With DFT-r2SCAN, we obtain for Rb4Au7Sn2 (R-3m) a states at the Fermi level of 0.25 per eV per atom.